Calculated properties

DFT (r2SCAN) run on MnCoGe2 (P2_1/m, monoclinic) finished: volume of the unit cell = 116.3 Å³, number of atoms in the cell = 8